Computed values

With EV93, we obtain for B1 magnesium selenide (under uniaxial strain of -3% in the [111] direction, other dimensions fixed) a calculated band gap of 1.96 eV. In experiments on unstrained MgSe (zinc blende, F-43m), the band gap is 4.05 eV (300 K).
With r²SCAN, we obtain for the H_i–Ca_Al complex in wurtzite aluminium nitride in P63mc, no. 186 a transition level above valence band (+1/0) of 0.04 eV and a transition level above valence band (0/-2) of 3.55 eV.
With r²SCAN, we obtain for the (001) surface of BaPdIn in C2/m (17.1 Å film) a density of states within about 0.2 eV of the Fermi level of 0.621 states/eV per atom.
Calculations on Sr15Ca4Mg in P4/mmm, no. 123 with r²SCAN yield a field gradient Vzz (Mg) of 0.44 ×10²¹ V/m², a field gradient's asymmetry (Mg) of 0.00, a quadrupole coupling size (Mg) of 2.10 MHz and a highest NQR line (Mg) of 0.629 MHz.
Calculations on HfZrTiSeS5 in Cm with HSE06+D3(BJ) yield a formation energy of -1.70 eV per atom.
Calculations on NbPd4Au in C2/m, no. 12 with r²SCAN yield an elastic constant (C44) of 52.9 GPa, an elastic constant (C55) of 53.3 GPa, an elastic constant (C66) of 62.4 GPa, an elastic constant (C15) of 23.1 GPa, an elastic constant (C25) of -31.4 GPa and an elastic constant (C35) of -3.2 GPa.
Calculations on Mg2IrAg2 in I4/mmm, no. 139 with PBEsol+SOC yield an electron phonon coupling lambda of 0.22, a three lowest branches share of lambda of 49 %, a superconducting temperature of 0.00 K, a superconducting temperature anisotropic of 0.00 K, a Sommerfeld coefficient with phonon enhancement of 4.3 mJ/(K² mol of formula units) and a states of both spins at Fermi level of 0.30 per eV per atom.
Calculations on C6H22B10Ge2 in P2/c, no. 13 with HSE yield a calculated least direct gap of 5.87 eV and a calculated band gap with spin-orbit coupling of 5.85 eV.
Calculations on La3ZrIn12 in P4/mmm, no. 123 with r²SCAN yield an electrons per atom (filled shells, In 5s) of 1.1, a band centre from the Fermi level (filled shells, In 5s) of -5.25 eV, an electrons per atom (filled shells, In 5p) of 1.8 and a band centre from the Fermi level (filled shells, In 5p) of -2.78 eV.
With r²SCAN, we obtain for the neutral V_Mg defect in MgCu2 in P63/mmc, no. 194 (Mg-rich conditions) a formation energy of 1.76 eV.
With r²SCAN, we obtain for K2Zn(SO4)2 in P21/c, no. 14 an electron density of states mass of 0.58 m_e, an effective density of conduction states at 300 K of 1.1e+19 per cm³, a distance to the next conduction band of 0.42 eV, a hole mass of 29 m_e, a hole density of states mass of 15 m_e and an effective density of valence states at 300 K of 1.5e+21 per cm³.
Calculations on Tl2CrTi2S6 in P-1, no. 2 with r²SCAN yield an energy above hull of 17 meV/atom, a cohesive energy of 4.33 eV/atom, a density of 5.10 g/cm³ and a formation energy with spin-orbit coupling of -1.141 eV/atom.
With HISS, we obtain for AgCuAl2Te4 in I-42m, no. 121 a volume of 28.9 Å³ per atom.
With r²SCAN, we obtain for La2TiRh4P3 in P-4m2, no. 115 a volume of 17.3 Å³ per atom.
Calculations on YAuO3 in P21/m, no. 11 with r²SCAN yield an energy above hull of 6 meV/atom, a cohesive energy of 5.29 eV/atom, a density of 8.66 g/cm³ and a formation energy with spin-orbit coupling of -2.094 eV/atom.
With r²SCAN, we obtain for the 119Sn Mössbauer spectrum of MgIrSn in Pnma, no. 62 an isomer shift against CaSnO3 or SnO2 (Sn) of 1.55 mm/s, a quadrupole splitting (Sn) of -1.99 mm/s, a field gradient Vzz (Sn) of 22.7 ×10²¹ V/m² and a field gradient's asymmetry (Sn) of 0.60.
Calculations on the (100) facet of Rh4CoNi5 in C2/m, no. 12 (19.1-Å-thick slab) with AM05 yield a magnetic moment of 0.69 μB per atom.
Calculations on crystalline Ir3Zr on amorphous HfO2 with 2 O/nm² between them with r²SCAN (remark: a learned potential made the glass) yield a work function of the parted electrode of 4.651 eV and a unrelaxed work of separation of 3.435 J/m².
With r2SCAN+rVV10, we obtain for the TaO2(100)/MgCN2(01-12) interface a shortest distance across of 1.95 Å and an interface dipole of 2.01 eV.
Calculations on Cs2NiFe(CN)6 (dicesium nickel ferrocyanide) in Fm-3m, no. 225 with r²SCAN yield a mean phonon frequency (Cs) of 44 cm-1, a mean phonon frequency (Ni) of 207 cm-1, a mean phonon frequency (Fe) of 360 cm-1, a mean phonon frequency (C) of 739 cm-1 and a mean phonon frequency (N) of 563 cm-1.
Calculations on Bi2AlO5 in P1, no. 1 (spin-restricted) with r2SCAN+U+rVV10 yield a calculated band gap of 1.30 eV.
Calculations on the Cu_i–N_O complex in α-aluminum(III) oxide in R-3c, no. 167 with PBE0 (remark: N_O–Cu_i(+5) may not be converged) yield a transition level above valence band (+5/+3) of 0.53 eV.
Calculations on TiNi (titanium nickelide) in Pnma, no. 62 with r²SCAN yield a wavelength (dip in reflectance) of 480 nm and a reflectance (dip in reflectance) of 51 %.
Calculations on Ba2Zn2As2O in C2/m, no. 12 with r²SCAN yield an electron Frohlich coupling of 1.05, an electron polaron binding of 30 meV, an electron polaron mass of 0.39 m_e and a mean longitudinal polar phonon of 28 meV.
With r²SCAN, we obtain for AuRhF6 in R-3, no. 148 (for T = 300 K) a frequency below which heat is carried (50%) of 49 cm-1 and a frequency below which heat is carried (90%) of 115 cm-1.
With r2SCAN+SOC, we obtain for Sr5Ca3Si4 in Pm, no. 6 (remark: The undoped crystal's own electrons and holes change the coefficient by 10 μV/K or more up to 10¹⁸ per cm³ at 600 K and up to 10¹⁹ at 900 K, and the second set's often at heavier doping and lower temperature too. Those values, of which some even have their sign reversed, hang on the gap, and on giving electrons and holes the same relaxation time. r2SCAN usually makes a gap too narrow. HSE06 gives these bands a gap of 0.84 eV) a undoped conductivity over relaxation time (600 K) of 0.013 ×10¹⁸ per Ω m s and a undoped conductivity over relaxation time (900 K) of 0.19 ×10¹⁸ per Ω m s.
With r²SCAN, we obtain for NaLiZnF4 in Cmcm, no. 63 an electron density of states mass of 0.64 m_e, an effective density of conduction states at 300 K of 1.3e+19 per cm³, a distance to the next conduction band of 2.60 eV, a hole mass of 11 m_e, a hole density of states mass of 20 m_e and an effective density of valence states at 300 K of 2.3e+21 per cm³.
With r2SCAN+rVV10 with HSE06 band edges, we obtain for the F_Se defect in AgAlSiSe4 in I-4, no. 82 (growth conditions most conducive to defect formation) a formation energy with Fermi level at valence band top (charge +1) of 0.98 eV, a formation energy with Fermi level at valence band top (charge 0) of 2.23 eV and a formation energy with Fermi level at valence band top (charge -1) of 3.53 eV.
Calculations on Mn2FeNi in Cm, no. 8 with GGA-PBEsol yield a lattice constant a of 8.890 Å, a lattice constant b of 2.443 Å, a lattice constant c of 4.249 Å, a density of 9.170 g/cm³, a mean distance to the nearest neighbour of 2.389 Å and a mean distance from Ni to its 12 nearest neighbours of 2.434 Å.
Calculations on Sr4Fe3IrO12 in P4/m, no. 83 with r2SCAN+U yield a gap slope with pressure of 9.3 meV/GPa, a calculated gap slope with log volume of -1.49 eV, a log moment slope with log volume of 0.12 and a hydrostatic bulk modulus of 160 GPa.
Calculations on C5H5BrN2 in P21/c, no. 14 with r2SCAN+rVV10 yield a distance to the next valence band of 0.00 eV.
With r2SCAN+SOC, we obtain for electrons in C4H5AgN2 in P21/c, no. 14 a highest power factor over relaxation time (300 K) of 18 ×10¹⁰ W/(m K² s), a highest power factor over relaxation time (600 K) of 31 ×10¹⁰ W/(m K² s) and a highest power factor over relaxation time (900 K) of 35 ×10¹⁰ W/(m K² s).